Calculated properties

TiPO3F3 in Pca21 / r²SCAN+rVV10 / cell volume V (Z = 4) 459.5 Å³
Sn$_{2}$C$_{7}$Si in Cm, No. 8 / r2SCAN / cell volume V 206.9 Å³ / number of formula units Z 2
α-CaF$_{2}$ / r²SCAN+rVV10 / cell volume V (Z = 4) 158.6 Å³
La2FeRhSi4 in Pm / MACE-MPA-0 (machine-learned potential) / cell volume V 148.7 Å³ / number of formula units Z 1
La$_{4}$SiO$_{8}$ in C2/m, No. 12 / SevenNet-0 (machine-learned potential) / cell volume V 431.4 Å³ / number of formula units Z 2
WVS2Te2 in P-6m2, no. 187 / PBE+D3(BJ) / cell volume V 120.4 Å³ / number of formula units Z 1 / volume per atom 20.07 Å³
CuInSn intermetallic in P6$_{3}$mc, No. 186 / LDA / cell volume V 123.7 Å³ / number of atoms in the cell 6
Au$_{2}$SnBi intermetallic in P3m1, No. 156 / PBEsol / cell volume V 381.9 Å³ / number of formula units Z 4
Sr$_{2}$TiGeO$_{6}$ in Fm$\bar{3}$m, No. 225 / LDA / cell volume V (40 atoms) 447.9 Å³
K$_{2}$PdCl$_{6}$ (potassium palladium chloride) in P2$_{1}$/c, No. 14 / PBE / cell volume V (18 atoms) 502.0 Å³ / volume per atom 27.89 Å³
V$_{2}$PdN (vanadium palladium nitride) in R$\bar{3}$m, No. 166 / r2SCAN / cell volume V (hexagonal axes, Z = 3) 139.1 Å³ / volume per atom 11.59 Å³
Li$_{4}$SeS$_{3}$ in P3m1, No. 156 / LDA / cell volume V 127.7 Å³ / number of formula units Z 1 / volume per atom 15.96 Å³
ScB$_{3}$N$_{4}$ in Pmm2, No. 25 / PBE+D3(BJ) / cell volume V (Z = 1) 84.98 Å³
In$_{3}$PSb$_{2}$ in P4/mmm, No. 123 / HSE06 / cell volume V (6 atoms) 147.3 Å³
LiBiGe2O6 in P4/mmm / PET-OMat-S (machine-learned potential) / cell volume V 109.1 Å³ / number of formula units Z 1
ScZr$_{2}$Sb (scandium zirconium antimonide) in Cmcm, No. 63 / r2SCAN / cell volume V 375.7 Å³ / number of formula units Z 4
YAu$_{2}$Al$_{2}$ intermetallic in I4/mmm, No. 139 / LDA / cell volume V (10 atoms) 189.0 Å³
Mg$_{2}$NiCu$_{3}$ intermetallic in R$\bar{3}$m, No. 166 / LDA / cell volume V (hexagonal axes) 236.0 Å³ / number of atoms in the cell 18
BaCu$_{2}$As$_{2}$ (barium copper arsenide) in P4/mmm, No. 123 / HSE06 / cell volume V 105.9 Å³ / number of atoms in the cell 5
AlSbO4 in P21212 / HSE06 / cell volume V (12 atoms) 120.0 Å³
TiMoWO$_{9}$ (titanium molybdenum tungsten oxide) in P4mm, No. 99 / HISS / cell volume V (12 atoms) 165.1 Å³
Ge$_{2}$WSe$_{7}$ in P2, No. 3 / r²SCAN+rVV10 / cell volume V 1104 Å³ / number of formula units Z 4
FeBiO$_{4}$ (iron bismuth oxide) in I4$_{1}$md, No. 109 / PET-OMat-S (machine-learned potential) / cell volume V 305.7 Å³ / number of formula units Z 4 / volume per atom 12.74 Å³
cubic TlI / MACE-MPA-0 (machine-learned potential) / cell volume V (2 atoms) 79.15 Å³
NbN (niobium nitride) in Pm$\bar{3}$m, No. 221 / rMS-RPBEl / cell volume V (Z = 3) 76.53 Å³
SrCaSn$_{3}$O$_{8}$ (strontium calcium tin oxide) in Cm, No. 8 / LDA / cell volume V (Z = 2) 363.9 Å³
LiAgTe (lithium silver telluride) in Cmme, No. 67 / PBEsol / cell volume V (12 atoms) 315.5 Å³ / volume per atom 26.29 Å³
Sc$_{6}$Ga$_{2}$O (scandium gallium oxide) in Fm$\bar{3}$m, No. 225 / rev-vdW-DF2 / cell volume V (36 atoms) 659.5 Å³ / volume per atom 18.32 Å³
anatase TiO$_{2}$ in I4$_{1}$/amd, No. 141 / GFN1-xTB (tight binding) / cell volume V (12 atoms) 122.1 Å³ / volume per atom 10.18 Å³
alpha-GeTe in R3m / PBE / cell volume V (hexagonal axes, Z = 3) 167.4 Å³
TiRh7 in Fm-3m / r2SCAN / cell volume V (32 atoms) 441.8 Å³
Ti$_{5}$Ir intermetallic in Cmmm, No. 65 / r²SCAN+D3(BJ)-ATM / cell volume V 189.6 Å³ / number of atoms in the cell 12